r2SCAN run on Al₃Mn₂ in I4/mmm finished: elastic constant (C11) = 243 GPa, elastic constant (C12) = 27.9 GPa, elastic constant (C13) = 68.2 GPa, elastic constant (C33) = 166 GPa, elastic constant (C44) = 65.9 GPa, elastic constant (C66) = 67.3 GPa
r2SCAN run on Hf₂ON₂ in P1 finished: elastic constant (C44) = 109 GPa, elastic constant (C55) = 105 GPa, elastic constant (C66) = 106 GPa, elastic constant (C14) = -1.6 GPa, elastic constant (C15) = -2.6 GPa, elastic constant (C16) = -1.6 GPa
r2SCAN run on PtCuSbS₂ in Cmc2₁ finished: elastic constant (C44) = 34.4 GPa, elastic constant (C55) = 41.8 GPa, elastic constant (C66) = 47.3 GPa
r2SCAN+rVV10 run on IrY₃I₃ in P2₁/m finished: elastic constant (C44) = 21.5 GPa, elastic constant (C55) = 14.3 GPa, elastic constant (C66) = 16.8 GPa, elastic constant (C15) = -5.6 GPa, elastic constant (C25) = -1.0 GPa, elastic constant (C35) = -4.9 GPa
r2SCAN+rVV10 run on PtBa₂Se in P4/mmm finished: elastic constant (C11) = 67.7 GPa, elastic constant (C12) = 41.4 GPa, elastic constant (C13) = 14.0 GPa, elastic constant (C33) = 94.7 GPa, elastic constant (C44) = 14.6 GPa, elastic constant (C66) = 39.6 GPa
r2SCAN+rVV10 run on C13H16N2O2S in P-1 finished: elastic constant (C11) = 17.2 GPa, elastic constant (C12) = 6.3 GPa, elastic constant (C13) = 17.6 GPa, elastic constant (C22) = 21.3 GPa, elastic constant (C23) = 10.5 GPa, elastic constant (C33) = 50.0 GPa
r2SCAN+rVV10 and r2SCAN run on Mg₂CaSbAs in P3m1 finished: elastic constant (C11) = 97.4 GPa, elastic constant (C12) = 33.7 GPa, elastic constant (C13) = 25.2 GPa, elastic constant (C33) = 85.3 GPa, elastic constant (C44) = 38.0 GPa, elastic constant (C14) = 1.7 GPa
r2SCAN run on Eu3RuO7 in Cmcm finished: elastic constant (C11) = 280 GPa, elastic constant (C12) = 105 GPa, elastic constant (C13) = 115 GPa, elastic constant (C22) = 183 GPa, elastic constant (C23) = 53.0 GPa, elastic constant (C33) = 265 GPa